First-principles data

With DFT-PBE, we obtain for Ir2Si (space group P63/mmc, hexagonal) a unit-cell volume (Z = 2) of 83.48 Å³ and a volume per atom of 13.91 Å³. With PBE+D3, we obtain for Ga4TeSe2S (space group P3m1, trigonal) a unit-cell volume of 204.9 Å³ and a number of atoms in the cell of 8. With r2SCAN+U, we obtain for K2Fe(SO4)F3 (space group Pbcn, orthorhombic) a cell volume V of 660.4 Å³, a number of atoms in the cell of 44 and a volume per atom of 15.01 Å³. With DFT (r2SCAN), we obtain for CdGaSbTe (space group R3m, rhombohedral) a unit cell volume (hexagonal axes) of 382.3 Å³ and a number of atoms in the cell of 12. With DFT (r2SCAN), we obtain for SrZrN2 (space group R-3m, rhombohedral) a unit cell volume (hexagonal axes) of 174.8 Å³, a number of formula units Z of 3 and a volume per atom of 14.57 Å³. With MACE-MPA-0 (machine-learned potential), we obtain for CaIrFeP2 (space group I-4m2) a volume of the unit cell (Z = 2) of 153.5 Å³. Calculations on Mg2CdHg4S7 (space group R3m) with r2SCAN+D4+SOC yield a volume of the conventional unit cell (hexagonal axes) of 1030 Å³ and a number of atoms in the cell of 42. Calculations on TiNb2Mo3 (space group Cmmm, orthorhombic) with r2SCAN+SOC yield a volume of the unit cell (Z = 2) of 196.3 Å³. Calculations on MgAgNiAl (space group F-43m, cubic) with EAM (force field) yield a volume of the conventional unit cell of 274.4 Å³ and a number of formula units Z of 4. Calculations on La2Te (space group Pnma, orthorhombic) with r2SCAN+rVV10 yield a cell volume V of 1228 Å³ and a number of atoms in the cell of 36. Calculations on beta-yttrium disilicate with DFT (r2SCAN) yield a cell volume (Z = 2) of 286.9 Å³ and a volume per atom of 13.04 Å³. Calculations on Nb3W6Ta2Mo (space group Immm, orthorhombic) with DFT-PBEsol yield a unit cell volume of 390.9 Å³ and a number of atoms in the cell of 24. Calculations on Nb (niobium) (space group Im-3m, cubic) with DFT-PBE yield a cell volume of 36.10 Å³ and a number of atoms in the cell of 2. Calculations on ordered W2.5Mo0.5Ni (space group P-4m2, tetragonal) with r2SCAN+rVV10 yield a volume of the unit cell of 115.5 Å³ and a number of atoms in the cell of 8. With r2SCAN+U, we obtain for CaLaMnFeO6 (space group Pc, monoclinic) a unit cell volume of 226.2 Å³ and a number of atoms in the cell of 20. Calculations on NaLi2Sc3N3Cl3 (space group Cm, monoclinic) with PET-MAD-S 1.6+D3(BJ) (machine-learned potential) yield a unit cell volume (Z = 2) of 347.0 Å³. With hybrid DFT (HSE06), we obtain for NaCl-type gallium phosphide a volume of the conventional unit cell (8 atoms) of 133.8 Å³ and a volume per atom of 16.72 Å³. With optB88-vdW, we obtain for Ga2BSb3 (space group Imm2, orthorhombic) a unit cell volume (12 atoms) of 314.2 Å³. With HSE12s, we obtain for BaBi2O4 (space group Cmcm, orthorhombic) a unit cell volume of 478.3 Å³ and a number of formula units Z of 4. Calculations on LiSr4Ta2NbO12 (space group I4/mmm, tetragonal) with DFT-PBEsol yield a volume of the unit cell (40 atoms) of 511.7 Å³ and a volume per atom of 12.79 Å³. Calculations on W2MoSe9 (space group Cmmm, orthorhombic) with PET-OMAD-S (machine-learned potential) yield a cell volume V of 754.1 Å³ and a number of formula units Z of 2. With r2SCAN+rVV10, we obtain for Li2CoBr2Cl2 (space group Imma, orthorhombic) a unit cell volume (Z = 4) of 588.0 Å³. Calculations on BaMgPt2Ga (space group I-4m2, tetragonal) with DFT (r2SCAN) yield a unit cell volume (Z = 2) of 217.5 Å³. With LAK, we obtain for ZrRu2SiGe (space group I4mm, tetragonal) a volume of the conventional unit cell (10 atoms) of 165.2 Å³. With PET-OMAD-S+D3(BJ) (machine-learned potential), we obtain for Ruddlesden-Popper Ba2ZrO4 a unit-cell volume (14 atoms) of 227.9 Å³ and a volume per atom of 16.28 Å³. With HISS, we obtain for CaIrO3 (space group P6322) a conventional cell volume (Z = 2) of 133.7 Å³. Calculations on Fe3CoPdCu (space group Amm2) with DFT-PBE yield a unit cell volume (Z = 2) of 148.5 Å³. Calculations on AgPaSe3 (space group Cmcm, orthorhombic) with r2SCAN+rVV10 yield a unit cell volume (Z = 4) of 479.2 Å³. Calculations on pyrochlore Lu2V2O7 (space group Fd-3m, cubic) with r2SCAN+U yield a volume of the unit cell (Z = 8) of 971.5 Å³ and a volume per atom of 11.04 Å³. With DFT (r2SCAN), we obtain for HoNi4In (space group F-43m, cubic) a unit cell volume (24 atoms) of 337.0 Å³ and a volume per atom of 14.04 Å³. With r2SCAN+U, we obtain for LiFeO2 (lithium iron(III) oxide) (space group P-31m, trigonal) a volume of the conventional unit cell (12 atoms) of 103.3 Å³. With MACE-MPA-0 (machine-learned potential), we obtain for HfZrCN (space group Pmm2) a unit-cell volume (8 atoms) of 98.99 Å³.